DFT results

BiCa2Pd2 (P4/mbm, tetragonal); DFT (r2SCAN); volume of the conventional unit cell: 230.1 Å³; number of atoms in the cell: 10
Ag2PtS4Zn (P1, triclinic); r2SCAN+rVV10; volume of the conventional unit cell (80 atoms): 1490 Å³
Au2Ge2LaY (Imm2, orthorhombic); DFT (r2SCAN); volume of the conventional unit cell (Z = 4): 545.3 Å³
Sr3Fe2O4F4 (Imm2); r2SCAN+U; volume of the conventional unit cell (26 atoms): 346.6 Å³; volume per atom: 13.33 Å³